DFT results

Task: estimate the r²SCAN result for La4Pt2Cu5 in P2/m.
Answer: energy above hull 135 meV/atom, cohesive energy 4.67 eV/atom, states at Fermi level 0.60 per eV per atom, unenhanced Sommerfeld coefficient 15.6 mJ/(mol K²), density 8.51 g/cm³ and formation energy with spin-orbit coupling -0.431 eV/atom

Task: estimate the r²SCAN result for Ba<sub>4</sub>Al<sub>3</sub>Si<sub>5</sub> in P-6m2, no. 187.
Answer: energy above hull 11 meV/atom, cohesive energy 3.98 eV/atom, states at Fermi level 0.44 per eV per atom, unenhanced Sommerfeld coefficient 12.5 mJ/(mol K²) and density 3.91 g/cm³

Q: What does r²SCAN give for VNi<sub>9</sub>In<sub>2</sub> in P4/mmm, no. 123?
A: The energy above hull is 27 meV/atom, the cohesive energy is 4.40 eV/atom, the states at Fermi level is 0.55 per eV per atom, the unenhanced Sommerfeld coefficient is 15.5 mJ/(mol K²) and the density is 9.33 g/cm³.

Q: What does r²SCAN give for Ag<sub>4</sub>Au<sub>2</sub>In<sub>3</sub> in P-1, no. 2?
A: The energy above hull is 74 meV/atom, the cohesive energy is 2.93 eV/atom, the states at Fermi level is 0.26 per eV per atom, the unenhanced Sommerfeld coefficient is 5.58 mJ/(mol K²), the density is 11.42 g/cm³ and the formation energy with spin-orbit coupling is -0.097 eV/atom.

Task: estimate the r²SCAN result for Ca2Ni2Ag in Immm.
Answer: energy above hull 76 meV/atom, cohesive energy 3.39 eV/atom, states at Fermi level 0.40 per eV per atom, unenhanced Sommerfeld coefficient 4.75 mJ/(mol K²) and density 5.19 g/cm³

Task: estimate the r²SCAN result for BaSrCuGe2Si in Fmmm.
Answer: energy above hull 31 meV/atom, cohesive energy 3.92 eV/atom, states at Fermi level 0.15 per eV per atom, unenhanced Sommerfeld coefficient 2.10 mJ/(mol K²) and density 5.14 g/cm³

Task: estimate the r²SCAN result for Ta5Mo2 in C2/m.
Answer: energy above hull 0.0 meV/atom, cohesive energy 7.43 eV/atom, states at Fermi level 0.80 per eV per atom, unenhanced Sommerfeld coefficient 13.30 mJ/(mol K²), density 15.07 g/cm³ and formation energy with spin-orbit coupling -0.147 eV/atom

Q: What does r²SCAN give for ZrFe<sub>4</sub>Ir in F-43m, no. 216?
A: The energy above hull is 93 meV/atom, the cohesive energy is 5.48 eV/atom, the states at Fermi level is 0.77 per eV per atom, the unenhanced Sommerfeld coefficient is 10.86 mJ/(mol K²), the density is 10.25 g/cm³ and the formation energy with spin-orbit coupling is -0.234 eV/atom.

Q: What does r²SCAN give for Ba2BiMgO6 in Fm-3m?
A: The energy above hull is 69 meV/atom, the cohesive energy is 4.69 eV/atom, the states at Fermi level is 0.55 per eV per atom, the unenhanced Sommerfeld coefficient is 12.9 mJ/(mol K²), the density is 6.90 g/cm³ and the formation energy with spin-orbit coupling is -2.131 eV/atom.

Q: What does r²SCAN give for ScHf<sub>2</sub>Pd<sub>3</sub> in Imma, no. 74?
A: The energy above hull is 55 meV/atom, the cohesive energy is 5.55 eV/atom, the states at Fermi level is 0.80 per eV per atom, the unenhanced Sommerfeld coefficient is 11.28 mJ/(mol K²), the density is 10.91 g/cm³ and the formation energy with spin-orbit coupling is -0.706 eV/atom.

Task: estimate the r²SCAN result for Eu<sub>3</sub>IrO<sub>7</sub> in Cmcm, no. 63.
Answer: energy above hull 0.0 meV/atom, cohesive energy 5.53 eV/atom, states at Fermi level 0.59 per eV per atom, unenhanced Sommerfeld coefficient 15.2 mJ/(mol K²), density 8.61 g/cm³ and formation energy with spin-orbit coupling -2.507 eV/atom

Q: What does r²SCAN give for Co<sub>5</sub>RhAl<sub>6</sub> in Cmmm, no. 65?
A: The energy above hull is 13 meV/atom, the cohesive energy is 4.85 eV/atom, the states at Fermi level is 0.19 per eV per atom, the unenhanced Sommerfeld coefficient is 5.3 mJ/(mol K²) and the density is 6.59 g/cm³.